First-principles data

formula, space group, functional, remark, result
ZnAlON, Pmc21, HSE06+D3, -, total spin moment per formula unit 0.00 μB
RuFe, Pm-3m, GGA-PBE, other calculations of this phase find no net moment, magnetic moment 2.95 μB/formula unit
TaTiO4, "Cmmm, #65", LDA, -, net moment per formula unit 0.00 μB
Ac2MgO2, "I4/mmm, #139", r²SCAN, -, total magnetic moment 0.00 μB per formula unit
KNiGaF6, "P312, #149", LAK, -, total spin moment 2.00 μB/formula unit
Ca2AuP, "R-3m, #166", HSE06, -, magnetic moment 0.00 μB/formula unit
LiTaN2, "R-3m, #166", r²SCAN, -, magnetic moment 0.00 μB/formula unit
NaBa2AsTe, "P4/nmm, #129", r²SCAN+rVV10, -, total magnetic moment 0.00 μB per formula unit
Hf3Cr2Sn6, "Pmmn, #59", GGA-PBE, another spin order may be lower, magnetic moment 5.04 μB per formula unit
BaAl4S7, "Pmn21, #31", r²SCAN, -, total magnetic moment 0.00 μB per formula unit
YMn2PbSi, "I4mm, #107", LDA, not the ground state, net magnetic moment 3.60 μB/formula unit
chalcopyrite AgFeSe2, I-42d, MS2, in its own antiferromagnetic order, total magnetic moment 0.00 μB per formula unit
RhCo, "R-3m, #166", GGA-PBEsol, -, magnetic moment per formula unit 0.00 μB
KYTe2, "R-3m, #166", r²SCAN+rVV10, -, magnetic moment 0.00 μB per formula unit
Rb4RuH6, "Im-3m, #229", r²SCAN+rVV10, -, magnetic moment 0.00 μB per formula unit
BaSr2PdBO2N, "P4/nmm, #129", r²SCAN+rVV10, -, total spin moment 0.00 μB per formula unit